We ran r2SCAN meta-GGA on Sc5GeS5 [C2/m, #12] and found that its highest phonon energy ħω_max is 41 meV. We ran r2SCAN meta-GGA on Cu3Au-type MgPt3 and found that its highest phonon energy ħω_max is 35 meV. We ran r2SCAN meta-GGA on yttrium cobalt carbide (YCoC2) [Amm2, #38] and found that its highest phonon energy ħω_max is 160 meV.